Computed values

Calculations on ordered YSc0.5In0.5N2 (No. 119) with PBE yield a unit-cell volume (16 atoms) of 217.4 Å³.
Calculations on Li2PbWO6 (P4/m) with revPBE yield a unit cell volume of 127.5 Å³, a number of formula units Z of 1 and a volume per atom of 12.75 Å³.
With EAM (force field), we obtain for CuAlCo2 (No. 187) a unit cell volume of 49.19 Å³ and a number of formula units Z of 1.
With PBE, we obtain for SnCs2Br3I3 (No. 42) a volume of the unit cell of 1601 Å³ and a number of formula units Z of 4.
Calculations on WTiNa2N4 (No. 82) with HSE06 yield a conventional cell volume of 236.2 Å³ and a number of formula units Z of 2.
Calculations on ordered In0.2Ga0.8P (No. 160) with PET-OMat-S (machine-learned potential) yield a volume of the unit cell (hexagonal axes) of 658.6 Å³ and a number of atoms in the cell of 30.
Calculations on V3TaGe8 (No. 71) with PBEsol yield a conventional cell volume of 354.8 Å³ and a number of atoms in the cell of 24.
Calculations on PbSi4C5 (I-4m2) with PBEsol yield a cell volume (Z = 2) of 232.6 Å³.
Calculations on α-Ti (P63/mmc) with r2SCAN yield a volume of the unit cell of 34.53 Å³ and a number of atoms in the cell of 2.
Calculations on hydrogen bromide phase III (No. 36) with rev-vdW-DF2 yield a cell volume of 174.2 Å³ and a number of atoms in the cell of 8.
With LAK, we obtain for AgPt (No. 221) a unit cell volume (Z = 1) of 35.34 Å³ and a volume per atom of 17.67 Å³.
With r2SCAN, we obtain for vacancy-ordered double perovskite WRb2Cl6 (No. 225) a unit-cell volume of 986.0 Å³ and a number of formula units Z of 4.
With PET-OMat-S (machine-learned potential), we obtain for Ge3Sn (P3m1) a volume of the unit cell (4 atoms) of 108.3 Å³.
With mBEEF, we obtain for TiTaSi (No. 139) a conventional cell volume (12 atoms) of 183.6 Å³.
With r2SCAN, we obtain for IrTiSc (No. 62) a conventional cell volume of 217.8 Å³, a number of formula units Z of 4 and a volume per atom of 18.15 Å³.
With r2SCAN+rVV10, we obtain for ScBi3Se6 (No. 11) a conventional cell volume of 546.0 Å³, a number of atoms in the cell of 20 and a volume per atom of 27.30 Å³.
Calculations on ordered Sn0.1Ge0.9 (No. 160) with PBEsol yield a unit cell volume (hexagonal axes, 30 atoms) of 720.3 Å³ and a volume per atom of 24.01 Å³.
With PBEsol, we obtain for MnAl2Ga (P63/mmc) a volume of the conventional unit cell (8 atoms) of 115.7 Å³.
With PBEsol, we obtain for Hf2YKSe6 (No. 38) a cell volume V of 555.2 Å³ and a number of formula units Z of 2.
With r2SCAN, we obtain for SnZn2Ni4Fe (No. 123) (remark: not the ground state; doubtful) a unit-cell volume of 100.2 Å³ and a number of atoms in the cell of 8.
With r2SCAN, we obtain for Cu3YTe3 (No. 148) a volume of the conventional unit cell (hexagonal axes) of 1003 Å³, a number of atoms in the cell of 42 and a volume per atom of 23.89 Å³.
Calculations on TiCoNiAl (Pmmm) with PBEsol yield a unit cell volume (Z = 1) of 48.66 Å³.
With r2SCAN, we obtain for melilite-type barium magnesium disilicate a unit-cell volume (24 atoms) of 366.0 Å³.
With PBEsol, we obtain for Cd2Au2La (No. 139) a unit cell volume of 227.1 Å³ and a number of formula units Z of 2.